Computed values

TaVGe (tantalum vanadium germanide) (Imma) was studied in HSE06, where its bulk modulus B equals 211 GPa.